First-principles data

With r2SCAN+rVV10, we obtain for PbO (Pnma) a stiffness coefficient c11 of 35.5 GPa, a stiffness coefficient c12 of 14.6 GPa, a stiffness coefficient c13 of 12.9 GPa, a stiffness coefficient c22 of 109 GPa, a stiffness coefficient c23 of 8.8 GPa and a stiffness coefficient c33 of 49.1 GPa.